Computed values

According to HSE12s+SOC, MoW4Nb (space group No. 38) has a unit cell volume of 192.1 Å³ and a number of formula units Z of 2.

According to SevenNet-0+D3(BJ) (machine-learned potential), Zn2MgS3 (space group No. 119) has a conventional cell volume (12 atoms) of 244.9 Å³.

According to DFT (PBEsol), Zr3Co3ZnHg2 (space group Amm2) has a volume of the conventional unit cell (18 atoms) of 291.6 Å³ and a volume per atom of 16.20 Å³.

According to PET-OMat-S (machine-learned potential), MgSr2Se3 (space group No. 71) has a unit cell volume of 334.7 Å³ and a number of formula units Z of 2.